Simulation summary

tetragonal CaAu₃Sn in #129 by r2SCAN → unscreened free-electron (Drude) plasma energy 4.48 eV, minimum unscreened plasma energy over polarizations 4.25 eV, lowest plasmon frequency 10.31 eV, Q_LSP (−ε′/ε″) at 633 nm 0.83, solar absorptivity of the opaque material 34 %, VLT (10 nm film) 34 %
cubic VCu₇ in #225 by PBEsol (remark: without LO-TO splitting) → highest-frequency Γ mode without LO–TO splitting 285 1/cm
cubic CdSe in #225 by HSE06 + SOC → intrinsic carrier conc. (T = 300 K) 1.2e+17 cm^-3, intrinsic carrier conc. (T = 600 K) 5.9e+18 cm^-3, intrinsic carrier conc. (T = 900 K) 2.7e+19 cm^-3
CdSb2 in I4122, at 600 K by r2SCAN+rVV10 → κ_lat 0.84 W/(m K), phonon thermal conductivity of the isotopically pure crystal 0.85 W/(m K), lattice thermal conductivity of a polycrystal with 100 nm grains 0.67 W/(m K), phonon thermal diffusivity 0.64 mm²/s, volumetric heat capacity at constant volume 1.31 MJ/(m³ K), heat-capacity-weighted anharmonic phonon linewidth as a percentage of frequency 7.0
tetragonal HoSe in #139, +2% uniaxial strain parallel to [100] by PBEsol → total magnetic moment per atom 0.00 μB/atom
zinc-blende BeS in F-43m by rVV10 → atomic volume 14.6 Å3/atom
rhombohedral LuAl₂CNO in #166 by MACE-MPA-0+D3(BJ) (machine-learned potential) → lowest zone-centre optic mode frequency (negative when imaginary) 67.64 1/cm
tetragonal AgZn₂AlTe₄ in #121 by r2SCAN+rVV10 → Te 5s-band center vs. VBM (occupied states) -11.27 eV, Te 5p orbital occupancy per atom 4.8, Te 5p-band center vs. VBM (occupied states) -2.60 eV
tetragonal YZnIn₂ in #123 by PET-OMat-S (machine-learned potential) → lowest zone-centre optic mode frequency (negative when imaginary) 76.74 1/cm
film of cubic LaRu₂(100) on rhombohedral NiS(112̄0), fit 2 by r2SCAN+rVV10 → work of separation 3.27 J/m², minimum atom–atom distance between film and substrate 2.25 Å, Φ(LaRu₂) − Φ(NiS) -2.98 eV
monoclinic LuRuO₄ in #14 by r2SCAN → VB1–VB2 splitting in the spin channel of the VBM 0.00 eV
orthorhombic NpFeC₂ in #38, Mössbauer hyperfine parameters of 237Np by r2SCAN → Np isomer shift relative to NpAl₂ 7 mm/s
monoclinic C₁₆H₁₀F₄O₂S₂ in #15 by r2SCAN+rVV10 → S 3p orbital occupancy per atom 3.7, S 3p-band center vs. VBM (occupied states) -3.41 eV, F 2p orbital occupancy per atom 5.2, F 2p-band center vs. VBM (occupied states) -5.89 eV
rhombohedral BaTiO₃, (112̄0) in-plane biaxial strain of +0.8% by PBEsol → lowest zone-centre optic mode frequency (negative when imaginary) 156.5 1/cm, mean high-frequency relative permittivity 5.877, polarization-averaged long-wavelength refractive index 2.424; vs experiment: unstrained BaTiO3 (P4mm): electronic permittivity = 5.4, refractive index = 2.365 (at 546 nm)
TlMnTiS3 in Cmcm by r2SCAN → total magnetic moment per atom 0.00 μB/atom
orthorhombic VRuFePt in #47, neutral Fe on the Ru site (Fe_Ru), 32 atoms per supercell, pure elements as reference by PBEsol (remark: doubtful) → E_f 0.06 eV
C8H20Br2CoN4O4 in P21/c by r2SCAN+rVV10 → atomic volume 10.1 Å3/atom
amorphous Pb50Bi20Ba10Te20 oxide by r2SCAN+rVV10 (remark: a learned potential made the glass) → isochoric specific heat capacity from harmonic phonons at 100 K 0.144 J g⁻¹ K⁻¹, isochoric specific heat capacity from harmonic phonons at 150 K 0.181 J g⁻¹ K⁻¹, isochoric specific heat capacity from harmonic phonons at 200 K 0.207 J g⁻¹ K⁻¹, isochoric specific heat capacity from harmonic phonons at 250 K 0.225 J g⁻¹ K⁻¹, isochoric specific heat capacity from harmonic phonons at 300 K 0.238 J g⁻¹ K⁻¹, isochoric specific heat capacity from harmonic phonons at 400 K 0.253 J g⁻¹ K⁻¹
rhombohedral Y₂ScInS₆ in #146, S monovacancy (V_S), Wyckoff position 9b at (0.04, 0.68, 0.27) by r2SCAN with HSE06 band edges (remark: further charges may be stable) → (+2/0) defect level above the top of the valence band 1.58 eV, (+2/0) defect level below the bottom of the conduction band 1.06 eV
monoclinic MgZn₇O₈ in #8, H interstitial (Hᵢ) by r2SCAN with HSE06 band edges → (+1/0) defect level above the top of the valence band 2.77 eV, (+1/0) defect level below the bottom of the conduction band 0.04 eV
orthorhombic Ni₂IrSe₄ in #74 by r2SCAN → atomic volume 18.4 Å3/atom
In3Al3NP5 in P3m1, +1.5% uniaxial strain along [1-100] by LDA → atomic volume 20.9 Å3/atom
orthorhombic Ag₂O₃ in #43, +3% uniaxial strain parallel to [001] by HSE06 → distance from silver to the furthest atom in its first coordination sphere 2.045 Å, average Poisson strain -0.764 %
hexagonal Sc₃CuIn₃Si₂ in #189 by r2SCAN → unscreened plasma frequency 3.41 eV, square root of the mean-square Fermi velocity 4.32 ×10⁵ m/s, ρ0 × λ 18.8 ×10⁻¹⁶ Ω m², smallest principal plasma frequency 2.90 eV, largest intraband plasma frequency 3.64 eV, figure of merit ρλ along the optimal transport axis 16.5 ×10⁻¹⁶ Ω m²